## HRbS [#160]
r²SCAN+rVV10 results
effective hole mass parallel to the ab plane: 2.0 mₑ
c-axis hole effective mass: 1.8 mₑ

## AtSbTe [#12]
r²SCAN+rVV10 results
hole effective mass along [010]: 0.36 mₑ
hole band mass in a direction inclined at 8° to [100]: 0.49 mₑ
m* of holes at 8° from the normal to (001): 2.6 mₑ

## Al2Cs2O9P2 [#2]
DFT (r2SCAN) results
hole effective mass along a direction 5° from [1−10]: 6.7 mₑ
hole mass 26° off the bc-plane normal: 14 mₑ
m* of holes at 7° from the normal to (001): 48 mₑ

## O5Ra2Sc2 [#55]
DFT (r2SCAN) results
c-axis hole effective mass: 2.4 mₑ
m*h,a: 4.3 mₑ
hole effective mass along [010]: 17 mₑ

## C10H15ClCuN2O2S [#2]
r²SCAN+rVV10 results
hole effective mass along a direction 22° from [011]: 31 mₑ
hole effective mass along a direction 6° from [01−1]: 39 mₑ

## C36H30Cl4O2P2Ti [#2]
r²SCAN+rVV10 results
hole band mass in a direction inclined at 4° to [100]: 7.8 mₑ
hole effective mass mh* at 8° from [010]: 33 mₑ

## Al4As4CdSe [#160]
DFT (r2SCAN) results
effective hole mass parallel to the ab plane: 0.54 mₑ
c-axis hole effective mass: 3.2 mₑ

## C3H6Br2Cu2N6 [#11]
r²SCAN+rVV10 results
hole effective mass along [010]: 6.3 mₑ
m*h,a: 9.8 mₑ

## B8Ge2H2K4O19 [#15]
DFT (r2SCAN) results
m*h,a: 10 mₑ
hole effective mass along [010]: 35 mₑ

## Cl6In3NaTl2 [#12]
r²SCAN+rVV10 results
hole effective mass along [010]: 0.39 mₑ
hole effective mass along a direction 7° from [10−1]: 0.58 mₑ
hole effective mass along a direction 10° from [101]: 1.8 mₑ

## C5H2F4N2 [#14]
r²SCAN+rVV10 results
hole effective mass along [010]: 12 mₑ
c-axis hole effective mass: 14 mₑ

## O6Rh2U [#136]
DFT (r2SCAN) results
effective hole mass parallel to the ab plane: 2.1 mₑ
c-axis hole effective mass: 1.6 mₑ